| crystal | space group | case | functional | remark | defect formation enthalpy ΔHf [eV] |
|---|---|---|---|---|---|
| kagome-staircase nickel orthovanadate | - | Va_V⁰, V-rich limit | r2SCAN+U | - | 11.68 |
| HgTeSe2 | C2/m, monoclinic | Te_Hg⁰, 36 atoms per supercell, pure elements as reference | r2SCAN+D4 | doubtful: it includes the strain energy of another functional's geometry | 1.12 |
| YNbAsO | P4/nmm, tetragonal | Va_As⁰, 32 atoms per supercell, pure elements as reference | r2SCAN+rVV10 | - | 3.25 |
| SO3 | P21/c | neutral O vacancy, site 4e at 0.29 0.2 0.44, O-rich | r2SCAN+rVV10 | - | 1.77 |
| ScCo4Zn | F-43m, cubic | Va_Zn⁰, 24 atoms per supercell, pure elements as reference | HSE06 hybrid DFT | doubtful: it includes the strain energy of another functional's geometry | 2.23 |
| Bi2O2(SO4) | C2/c, monoclinic | Va_S⁰, S-rich limit | r2SCAN meta-GGA | - | 8.03 |
| La12AgAl3 | P4/mmm, tetragonal | Va_La⁰ (site 4 of 5), 32 atoms per supercell, pure elements as reference | r2SCAN meta-GGA | doubtful: the cell's symmetry or starting geometry may have kept it from a lower structure | 0.66 |
| orthorhombic gadolinium nickelate | - | Va_Ni⁰, Ni-rich limit | r2SCAN+U | - | 4.11 |
| NpCuPO | P4/nmm, tetragonal | Va_Np⁰, 32 atoms per supercell, pure elements as reference | DFT (PBEsol) | - | 4.22 |
| CaAg2Zn9 | C2/m, monoclinic | Va_Zn⁰ (site 3 of 3), 36 atoms per supercell, pure elements as reference | r2SCAN meta-GGA | doubtful: a label or description may not fit the structure that was computed | 0.33 |
| LuCo2Ge2 | I4/mmm, tetragonal | Va_Lu⁰, Lu-rich limit | r2SCAN meta-GGA | - | 3.78 |
| La5Ti2O12 | C2/m, monoclinic | Va_Ti⁰, 38 atoms per supercell, pure elements as reference | r2SCAN meta-GGA | - | 16.66 |